Compound; Space group; Theory; Remark; Energy difference ΔE with respect to the Pmmn ordered configuration [meV atom⁻¹]
O₄SeTe; Pmm2; PBEsol+D3(BJ); doubtful: it includes the strain energy of another functional's geometry; 8.114